Computed values

Within DFT-PBEsol, CuNb2O6 in No. 2 (remark: not the ground state) is found to have a unit-cell volume of 111.2 Å³ and a number of formula units Z of 1.
La2RhCuB2N2 in No. 115 was studied in BLYP, where its cell volume V (8 atoms) equals 116.4 Å³.
TaNb2W3 in P4/mmm was studied in DFT-PBEsol, where its conventional cell volume (Z = 1) equals 98.86 Å³ and its volume per atom equals 16.48 Å³.
Within PET-MAD-S 1.6 (machine-learned potential), michenerite (PdBiTe) is found to have a unit cell volume of 305.0 Å³ and a number of formula units Z of 4.
Within DFT (LDA), famatinite Cu3SbS4 in I-42m is found to have a volume of the conventional unit cell of 297.7 Å³ and a number of formula units Z of 2.
YIn3N4 in No. 12 was studied in DFT-PBE, where its conventional cell volume (Z = 4) equals 436.2 Å³ and its volume per atom equals 13.63 Å³.
Within GFN1-xTB (tight binding), ordered Si0.75Ge0.25 in No. 115 is found to have a volume of the unit cell (4 atoms) of 90.22 Å³.
Within r2SCAN+rVV10, TaNb4Sb2Te2 in No. 12 is found to have a unit-cell volume (18 atoms) of 387.5 Å³ and a volume per atom of 21.53 Å³.